Formula; Symmetry; Functional; Calculated band gap [eV]
Ba2LaSbO6; R-3, No. 148; HSE06; 5.9